First-principles data

Measurements on BeS (F-43m) find a density of 2.36 g/cm³ (cubic, 298 K) and a bulk modulus of 105 GPa. According to DFT-r2SCAN, B3 beryllium sulfide has a rigidity modulus of 70.0 GPa, a Young's modulus (Y) of 169 GPa, a lateral contraction ratio ν of 0.21, a crystal density of 2.36 g/cm^3, a B of 97.4 GPa and a universal anisotropy factor A$_U$ of 0.37. At the r²SCAN+rVV10 level, Ho2CTe (space group R-3m) shows a rigidity modulus of 65 GPa and a Young's modulus (Y) of 160 GPa.